tetragonal thorium manganese silicide ThMn2Si2 in I4/mmm, #139 was studied in DFT (r2SCAN), where its main component Vzz of the EFG tensor at Th equals -0.37 ×10²¹ V/m², its Th quadrupolar asymmetry parameter ηQ equals 0.00, its Th NQCC (absolute value) equals 27.5 MHz, its Th NQR frequency ν_NQR (highest line) equals 8.25 MHz, its main component Vzz of the EFG tensor at Mn equals -1.98 ×10²¹ V/m² and its Mn quadrupolar asymmetry parameter ηQ equals 0.00.
Within DFT (r2SCAN), rhombohedral rubidium lanthanum iridium oxide Rb2La2IrO7 in R-3c, #167 is found to have a main component Vzz of the EFG tensor at Rb of -9.33 ×10²¹ V/m², a Rb quadrupolar asymmetry parameter ηQ of 0.00, a Rb NQCC (absolute value) of 30.1 MHz, a Rb NQR frequency ν_NQR (highest line) of 15.1 MHz, a main component Vzz of the EFG tensor at La of -9.82 ×10²¹ V/m² and a La quadrupolar asymmetry parameter ηQ of 0.04.
Ba8Ag2P in C2/m was studied in DFT (r2SCAN), where its main component Vzz of the EFG tensor at Ag equals -4.02 ×10²¹ V/m², its Ag quadrupolar asymmetry parameter ηQ equals 0.67, its main component Vzz of the EFG tensor at P equals -1.03 ×10²¹ V/m² and its P quadrupolar asymmetry parameter ηQ equals 0.69.
Within DFT (r2SCAN), RbFeTiS3 in Cmcm is found to have a main component Vzz of the EFG tensor at Rb of 4.83 ×10²¹ V/m², a Rb quadrupolar asymmetry parameter ηQ of 0.79, a Rb NQCC (absolute value) of 15.6 MHz, a Rb NQR frequency ν_NQR (highest line) of 8.57 MHz, a main component Vzz of the EFG tensor at Fe of 3.58 ×10²¹ V/m² and a Fe quadrupolar asymmetry parameter ηQ of 0.93.